1. PtPd2Cd (space group P4/mmm): WC average DOS within approximately ±0.2 eV of the Fermi level 0.852 states/eV per atom
2. ScZr2Au3Al3 (space group Amm2), +2% biaxial strain in the (001) plane: rSCAN average DOS within approximately ±0.2 eV of the Fermi level 0.404 states/eV per atom
3. trigonal dizirconium carbide (space group No. 162): DFT (r2SCAN) average DOS within approximately ±0.2 eV of the Fermi level 0.951 states/eV per atom
4. tetragonal Hf2MnRh (space group No. 123), uniaxial strain ∥ [110]: +1.6%: MN15-L average DOS within approximately ±0.2 eV of the Fermi level 0.265 states/eV per atom
5. trigonal Sc2Ru3Sn (space group No. 164): LAK average DOS within approximately ±0.2 eV of the Fermi level 0.644 states/eV per atom
6. CrAg3Te4 (space group P-43m): PBEsol+SOC average DOS within approximately ±0.2 eV of the Fermi level 0.494 states/eV per atom, largest local magnetic moment (spin contribution) 2.120 μB, maximum absolute site-resolved orbital moment m_orb 0.005 μB
7. tetragonal BaAgGa6 (space group No. 123): optB88-vdW average DOS within approximately ±0.2 eV of the Fermi level 0.322 states/eV per atom
8. cubic Pt2Au (space group No. 227), fixed Pt2Cu cell: DFT (r2SCAN) average DOS within approximately ±0.2 eV of the Fermi level 0.480 states/eV per atom
9. tetragonal Rh5Cu (space group No. 123), at a pressure of 4 GPa: SG4 average DOS within approximately ±0.2 eV of the Fermi level 1.260 states/eV per atom
10. rhombohedral CoPt3 (space group No. 166): AM05+SOC average DOS within approximately ±0.2 eV of the Fermi level 1.157 states/eV per atom, largest local magnetic moment (spin contribution) 1.947 μB, maximum absolute site-resolved orbital moment m_orb 0.099 μB; vs measured: CoPt3 (L1_2 ordered, Pm-3m): ordered moment 1.64 μB (for Co, bulk, chemically ordered, polarized neutron scattering)
11. cubic ordered Al0.75Ga0.25 (space group No. 221): optPBE-vdW average DOS within approximately ±0.2 eV of the Fermi level 0.412 states/eV per atom, Fermi-surface average of v_F 12.20 10⁵ m/s
12. hcp gold (11-20) surface, 7.2 Å thick film: DFT (PBEsol) (remark: doubtful) average DOS within approximately ±0.2 eV of the Fermi level 0.281 states/eV per atom